Calculated properties

[r2SCAN+rVV10] Rb2ZnCrS4 [Fddd]: shortest Cr–S bond length = 2.19 Å, shortest Zn–S bond length = 2.31 Å, shortest Rb–S bond length = 3.42 Å
[r²SCAN] Zr5Ti7O24 [Pc]: bulk elastic modulus = 177 GPa
[r²SCAN] YAuZn3 [Cmcm]: absorption cross section per particle volume (C_abs/V) for a small sphere immersed in water, 400 to 700 nm = 26 μm²/μm³, absorption cross section per particle volume (C_abs/V) for a small sphere immersed in water, 700 to 1350 nm = 3.2 μm²/μm³
[r²SCAN] CsSi3O6(OH) [P2_12_12_1]: Cs 5p orbital occupancy per atom = 6.0, centre of gravity of the occupied Cs 5p states with respect to the top of the valence band = -5.73 eV, H 1s orbital occupancy per atom = 0.4, centre of gravity of the occupied H 1s states with respect to the top of the valence band = -6.01 eV, Si 3p orbital occupancy per atom = 0.9, centre of gravity of the occupied Si 3p states with respect to the top of the valence band = -4.92 eV
[r²SCAN] Sr6Cr9O2S22 [R-3], at 300 K: 3rd-order/2nd-order force ratio in percent for thermal displacements with classical statistics = 19, four-phonon share of heat-carrying phonon scattering in per cent = 11, off-diagonal contribution to lattice thermal conductivity in percent = 27
[r²SCAN] Li4PaNp3S8 [R-3m]: μ_0M_s = 0.48 T, spin polarization ratio at the Fermi level = 100 %
[r2SCAN+rVV10] P63/mcm Y5Ge3(0001) on Fm-3m Au(111): work of separation = 3.07 J/m², minimum atom–atom distance between film and substrate = 2.63 Å, Φ(Y5Ge3) − Φ(Au) = -2.79 eV
[r2SCAN with HSE06 band edges] Ba3CdTa2O9 [P-3m1], V_O defect, site 6i at 0.18 0.82 0.69, in the growth that favours it most (remark: further charges may be stable): defect formation energy at mid-gap = 0.30 eV
[r²SCAN] Y3NiRh2 [P-3m1]: mean Bader charge on yttrium atoms = 1.58 e, mean Bader charge on nickel atoms = -1.22 e, mean Bader charge on rhodium atoms = -1.76 e
[r²SCAN] Ca5Ge2N6 [C2/c]: density-of-states mass of conduction electrons = 0.33 m_0, conduction band effective density of states N_c at 300 K = 4.7e+18 cm^-3, energy distance from the lowest conduction band to the next = 0.91 eV, hole effective mass = 1.8 m_0, m*_DOS,h = 3.0 m_0, valence band effective density of states N_v at 300 K = 1.3e+20 cm^-3
[r²SCAN] Li3BP2O8 [P-1]: square root of the a-axis mean-square displacement of Li at 298 K = 0.117 Å, rms displacement of Li along the b axis at 298 K = 0.125 Å, rms displacement of Li along c at 298 K = 0.137 Å, square root of the a-axis mean-square displacement of B at 298 K = 0.081 Å, rms displacement of B along the b axis at 298 K = 0.079 Å, rms displacement of B along c at 298 K = 0.077 Å
[GGA-PBEsol] SrCuCrS3 [Cmcm], spins up-up-down: mean nearest-neighbour (NN) spacing = 2.402 Å
[r2SCAN+rVV10] LaSnS [P4/nmm]: Fermi-level DOS including spin-orbit effects = 0.47 per eV per atom
[r²SCAN] V2Pd6Au [Fmmm]: Fermi-level DOS including spin-orbit effects = 0.43 per eV per atom
[r2SCAN+SOC] CsLaSSe [R3m] (remark: doubtful: it includes the strain energy of another functional's geometry): enthalpy of formation = -2.15 eV atom⁻¹
[r²SCAN] LiPr2(CN2)2F3 [C2/c], V_N^{0} defect, site 8f at 0.14 0.3 0.04, N-rich: formation energy before geometry optimization = 4.04 eV, change in total magnetic moment excluding 4f moments = 1 Bohr magnetons